DFT results

La2Pd2Ge, slab model of the (100) surface, about 11 Å thick (on the ordered crystal's own axes) by r2SCAN -> theoretical band gap 0.00 eV
molybdenum disulfide (MoS2) (space group R-3m, no. 166) by r2SCAN -> theoretical band gap 0.00 eV
Sr2RhCoSi2 (space group P-4m2, no. 115) by SCAN -> theoretical band gap 0.00 eV
CsOH (space group P21/m) by HSE06 -> theoretical band gap 5.11 eV
BaScCuSe3 (space group Cmcm, no. 63) by r2SCAN -> theoretical band gap 0.89 eV
Y3CoC4 (space group C2/m, no. 12), on the lattice of Ca3CoC4 by HSEsol -> theoretical band gap 0.00 eV
1T-platinum diselenide, +1.5% uniaxial strain along [11-20] by HSE12s+SOC -> theoretical band gap 0.00 eV [experiment: PtSe2 (1T, P-3m1): band gap = 0.62 eV (film, bilayer, scanning tunneling spectroscopy)]
ScAl3N4 (space group Amm2), C2 order by M06-HF -> theoretical band gap 9.60 eV
Mg2SnSe4 (space group Fd-3m, no. 227) by HSE06 -> theoretical band gap 0.43 eV
BrCl (space group Cmcm) by r²SCAN+rVV10 -> theoretical band gap 1.95 eV
Pt7Al2Sn (space group I4/mmm, no. 139) by r2SCAN -> theoretical band gap 0.00 eV
Y6MoSb2 (space group P-62m, no. 189) by PBEsol -> theoretical band gap 0.00 eV
WRe4OsC3 (space group P63mc, no. 186) by r2SCAN -> theoretical band gap 0.00 eV
MgHf4N5, slab model of the (001) surface, about 9 Å thick ({100} on the underlying cubic axes), with Ca for the outermost Mg by rev-vdW-DF2 -> theoretical band gap 0.00 eV
Ag2Zn4AlSi (space group P-6m2) by HSE06 -> theoretical band gap 0.00 eV
zinc silicon nitride (ZnSiN2) (space group R3m, no. 160), at 3 GPa by r2SCAN -> theoretical band gap 1.21 eV